Computed values

orthorhombic Co3Ir5Rh [Imm2] by PBEsol (remark: doubtful) => computed band gap E_g 0.0 eV
monoclinic Al15As16S48Y [Cm] by HSE06 => computed band gap E_g 1.8 eV
rhombohedral MgN2V(10-10) surface [R-3m], 5.8 Å slab by mBEEF => computed band gap E_g 0.0 eV
monoclinic AlF6Pt [C2/m] by vdW-DF3-opt1 => computed band gap E_g 0.0 eV